We ran r²SCAN on La₃AgAu₃ (space group Imm2, no. 44) and found that its theoretical energy gap including spin-orbit interaction is 0.00 eV. When Ca₄Ga₃Ge (space group Pmm2, no. 25) is calculated with r²SCAN, the gallium 4s occupation number per atom is 1.4, the barycentre of the filled part of the Ga 4s band referenced to the Fermi energy is -5.94 eV, the gallium 4p occupation number per atom is 2.9, the barycentre of the filled part of the Ga 4p band referenced to the Fermi energy is -1.68 eV, the germanium 4s occupation number per atom is 1.5 and the barycentre of the filled part of the Ge 4s band referenced to the Fermi energy is -8.16 eV. We ran HSE on a pair made of an aluminum-on-silicon substitution and a nitrogen-on-carbon substitution (AlSi–NC) in 4H-SiC (space group P6₃mc, no. 186) (remark: shallow levels aren't counted) and found that its q (only stable state) is 0 e. When the (101̄1) face of Y₄Rh₉Ge₅ (space group R3̄m, no. 166) (a half layer of Rh termination above Y, Rh and Y) is calculated with r²SCAN, the surface energy σ is 1.81 J/m^2. We ran r²SCAN + SOC on p-type conduction in ZnBeTe₂ (space group Pmn2₁, no. 31) and found that its highest power factor normalised by the relaxation time at room temperature is 5.5 ×10¹⁰ W/(m K² s), its highest power factor normalised by the relaxation time at 600 K is 17 ×10¹⁰ W/(m K² s) and its highest power factor normalised by the relaxation time at 900 K is 30 ×10¹⁰ W/(m K² s). When Cu2CdSnS2Te2 (space group Fmm2) (at 2 GPa) is calculated with HSE, the theoretical bandgap is 0.62 eV. We ran r²SCAN+U on LiCuMn₂O₆ (space group Cm, no. 8) and found that its Curie-Weiss temperature θCW is -34 K. We ran r²SCAN+rVV10 on amorphous Y39Hf38La23 oxynitride with 45% N (remark: a learned potential made the glass) and found that its mass density (ρ) is 6.92 g/cc. We ran GGA-PBEsol on ordered CdPbS₀.₅Se₁.₅ (space group P3m1, no. 156) and found that its theoretical direct band gap is 1.468 eV. When BaCu₂Ga (space group R3̄m, no. 166) is calculated with GGA-PBEsol, the density of electronic states g(E) within roughly 0.2 eV on either side of the Fermi level is 0.531 states/eV per atom and the average band velocity magnitude at EF is 5.529 10⁵ m/s. When Sr₅SnSi₂ (space group I4/mcm, no. 140) is calculated with r²SCAN, the interband imaginary permittivity ε″ at 3 eV is 11 and the interband imaginary permittivity ε″ at 5 eV is 5.3. We ran r²SCAN on HfZr3S6 (space group C2/m) and found that its reflectance (λ = 450 nm) is 21 %, its reflectance (λ = 550 nm) is 27 %, its reflectance (λ = 633 nm) is 43 % and its reflectance (λ = 650 nm) is 46 %.